First-principles data

r2SCAN run on intermetallic BaAl2Sn2 (P4/nmm) finished: plasma frequency = 5.37 eV, rms Fermi velocity = 9.33 ×10⁵ m/s, resistivity times mean free path = 17.8 ×10⁻¹⁶ Ω m², lowest plasma frequency = 1.53 eV, highest plasma frequency = 6.49 eV, resistivity times mean free path along best axis = 12.5 ×10⁻¹⁶ Ω m²
r2SCAN run on Sc4Sb2O (I4/mmm) finished: plasma frequency = 2.65 eV, rms Fermi velocity = 3.20 ×10⁵ m/s, resistivity times mean free path = 23.3 ×10⁻¹⁶ Ω m², lowest plasma frequency = 1.96 eV, highest plasma frequency = 2.94 eV, resistivity times mean free path along best axis = 19.6 ×10⁻¹⁶ Ω m²
r2SCAN run on intermetallic Sr3Cu2In7 (R-3m) finished: plasma frequency = 4.94 eV, rms Fermi velocity = 7.66 ×10⁵ m/s, resistivity times mean free path = 16.4 ×10⁻¹⁶ Ω m², lowest plasma frequency = 4.18 eV, highest plasma frequency = 5.28 eV, resistivity times mean free path along best axis = 14.8 ×10⁻¹⁶ Ω m²
r2SCAN run on Ca2Ni4AlP3 (P-4m2) finished: plasma frequency = 4.35 eV, rms Fermi velocity = 4.34 ×10⁵ m/s, resistivity times mean free path = 11.8 ×10⁻¹⁶ Ω m², lowest plasma frequency = 4.00 eV, highest plasma frequency = 4.52 eV, resistivity times mean free path along best axis = 10.5 ×10⁻¹⁶ Ω m²
r2SCAN+rVV10 run on intermetallic SnBi (Imm2) finished: plasma frequency = 8.62 eV, rms Fermi velocity = 12.9 ×10⁵ m/s, resistivity times mean free path = 8.91 ×10⁻¹⁶ Ω m², lowest plasma frequency = 8.32 eV, highest plasma frequency = 9.10 eV, resistivity times mean free path along best axis = 8.26 ×10⁻¹⁶ Ω m²
r2SCAN run on intermetallic CaPd5Bi2 (I4/mmm) finished: plasma frequency = 3.61 eV, rms Fermi velocity = 4.61 ×10⁵ m/s, resistivity times mean free path = 19.1 ×10⁻¹⁶ Ω m², lowest plasma frequency = 3.59 eV, highest plasma frequency = 3.62 eV, resistivity times mean free path along best axis = 17.3 ×10⁻¹⁶ Ω m²
r2SCAN run on intermetallic Nd2Co3Al9 (Cmcm) finished: plasma frequency = 2.60 eV, rms Fermi velocity = 3.10 ×10⁵ m/s, resistivity times mean free path = 24.0 ×10⁻¹⁶ Ω m², lowest plasma frequency = 1.89 eV, highest plasma frequency = 3.07 eV, resistivity times mean free path along best axis = 17.6 ×10⁻¹⁶ Ω m²
r2SCAN run on InGaSn2 (P4/mmm) finished: plasma frequency = 9.74 eV, rms Fermi velocity = 14.0 ×10⁵ m/s, resistivity times mean free path = 7.64 ×10⁻¹⁶ Ω m², lowest plasma frequency = 9.20 eV, highest plasma frequency = 10.00 eV, resistivity times mean free path along best axis = 7.37 ×10⁻¹⁶ Ω m²
r2SCAN run on intermetallic CaAu4In (Cmmm) finished: plasma frequency = 6.15 eV, rms Fermi velocity = 9.69 ×10⁵ m/s, resistivity times mean free path = 13.1 ×10⁻¹⁶ Ω m², lowest plasma frequency = 5.51 eV, highest plasma frequency = 6.53 eV, resistivity times mean free path along best axis = 11.8 ×10⁻¹⁶ Ω m²
r2SCAN run on Pr3Pd6Sb5 (praseodymium palladium antimonide) (Pmmn) finished: plasma frequency = 3.03 eV, rms Fermi velocity = 4.27 ×10⁵ m/s, resistivity times mean free path = 25.0 ×10⁻¹⁶ Ω m², lowest plasma frequency = 2.46 eV, highest plasma frequency = 3.88 eV, resistivity times mean free path along best axis = 16.3 ×10⁻¹⁶ Ω m²
r2SCAN run on intermetallic Pt7Ag5 (Pmm2) finished: plasma frequency = 4.63 eV, rms Fermi velocity = 4.26 ×10⁵ m/s, resistivity times mean free path = 11.0 ×10⁻¹⁶ Ω m², lowest plasma frequency = 3.46 eV, highest plasma frequency = 5.88 eV, resistivity times mean free path along best axis = 7.06 ×10⁻¹⁶ Ω m²
r2SCAN run on V2ZnC (vanadium zinc carbide) (R3m) finished: plasma frequency = 1.88 eV, rms Fermi velocity = 2.00 ×10⁵ m/s, resistivity times mean free path = 29.9 ×10⁻¹⁶ Ω m², lowest plasma frequency = 1.84 eV, highest plasma frequency = 1.94 eV, resistivity times mean free path along best axis = 29.1 ×10⁻¹⁶ Ω m²
r2SCAN run on intermetallic Y4GaBi (C2/c) finished: plasma frequency = 1.76 eV, rms Fermi velocity = 2.28 ×10⁵ m/s, resistivity times mean free path = 41.6 ×10⁻¹⁶ Ω m², lowest plasma frequency = 1.30 eV, highest plasma frequency = 2.15 eV, resistivity times mean free path along best axis = 36.2 ×10⁻¹⁶ Ω m²
r2SCAN run on BaLaMg2In2 (P-3m1) finished: plasma frequency = 2.48 eV, rms Fermi velocity = 4.41 ×10⁵ m/s, resistivity times mean free path = 36.6 ×10⁻¹⁶ Ω m², lowest plasma frequency = 1.41 eV, highest plasma frequency = 2.87 eV, resistivity times mean free path along best axis = 27.6 ×10⁻¹⁶ Ω m²
r2SCAN run on LaAuGe (lanthanum gold germanide) (P-6m2) finished: plasma frequency = 2.93 eV, rms Fermi velocity = 3.45 ×10⁵ m/s, resistivity times mean free path = 25.0 ×10⁻¹⁶ Ω m², lowest plasma frequency = 2.58 eV, highest plasma frequency = 3.10 eV, resistivity times mean free path along best axis = 20.4 ×10⁻¹⁶ Ω m²
r2SCAN run on intermetallic CoNiPd2 (P-1) finished: plasma frequency = 5.53 eV, rms Fermi velocity = 4.33 ×10⁵ m/s, resistivity times mean free path = 9.45 ×10⁻¹⁶ Ω m², lowest plasma frequency = 5.10 eV, highest plasma frequency = 5.81 eV, resistivity times mean free path along best axis = 7.85 ×10⁻¹⁶ Ω m²